Calculated properties

[DFT-r2SCAN] Rh₆SbV (P4/mmm, no. 123): electric field gradient (EFG) V_zz at vanadium nuclei = 0.88 ×10²¹ V/m², vanadium electric field gradient (EFG) asymmetry parameter = 0.00, abs(C_Q) for V = 1.11 MHz, highest-frequency V NQR line = 0.238 MHz, electric field gradient (EFG) V_zz at antimony nuclei = 6.65 ×10²¹ V/m², antimony electric field gradient (EFG) asymmetry parameter = 0.00
[DFT-r2SCAN] ordered LaNi₂Ge₀.₅Si₁.₅ (P-4m2, no. 115): electric field gradient (EFG) V_zz at lanthanum nuclei = 4.79 ×10²¹ V/m², lanthanum electric field gradient (EFG) asymmetry parameter = 0.18, abs(C_Q) for La = 23.9 MHz, highest-frequency La NQR line = 5.09 MHz, electric field gradient (EFG) V_zz at germanium nuclei = -11.0 ×10²¹ V/m², germanium electric field gradient (EFG) asymmetry parameter = 0.00
[DFT-r2SCAN] CSb₂Sc₄ (I4/mmm, no. 139): electric field gradient (EFG) V_zz at carbon nuclei = 0.58 ×10²¹ V/m², carbon electric field gradient (EFG) asymmetry parameter = 0.00, electric field gradient (EFG) V_zz at antimony nuclei = -5.42 ×10²¹ V/m², antimony electric field gradient (EFG) asymmetry parameter = 0.00, abs(C_Q) for Sb = 71.2 MHz, highest-frequency Sb NQR line = 21.4 MHz
[DFT-r2SCAN] Ca2C (P4/mmm): electric field gradient (EFG) V_zz at carbon nuclei = -5.84 ×10²¹ V/m², carbon electric field gradient (EFG) asymmetry parameter = 0.00
[DFT-r2SCAN] Ir₂Y₃ (R-3c, no. 167): electric field gradient (EFG) V_zz at yttrium nuclei = 7.76 ×10²¹ V/m², yttrium electric field gradient (EFG) asymmetry parameter = 0.62
[DFT-r2SCAN] CsO₄Os (I4₁/a, no. 88): electric field gradient (EFG) V_zz at cesium nuclei = -2.38 ×10²¹ V/m², cesium electric field gradient (EFG) asymmetry parameter = 0.00, abs(C_Q) for Cs = 0.197 MHz, highest-frequency Cs NQR line = 0.042 MHz, electric field gradient (EFG) V_zz at oxygen nuclei = 6.68 ×10²¹ V/m², oxygen electric field gradient (EFG) asymmetry parameter = 0.93
[DFT-r2SCAN] ordered Cs₀.₇₅Rb₀.₂₅Au (Pmmm, no. 47): electric field gradient (EFG) V_zz at rubidium nuclei = 0.74 ×10²¹ V/m², rubidium electric field gradient (EFG) asymmetry parameter = 0.77, abs(C_Q) for Rb = 2.38 MHz, highest-frequency Rb NQR line = 1.30 MHz
[r2SCAN+rVV10] Ba₂Bi₃Zn (Pmm2, no. 25): electric field gradient (EFG) V_zz at zinc nuclei = 6.60 ×10²¹ V/m², zinc electric field gradient (EFG) asymmetry parameter = 0.10, abs(C_Q) for Zn = 19.5 MHz, highest-frequency Zn NQR line = 5.83 MHz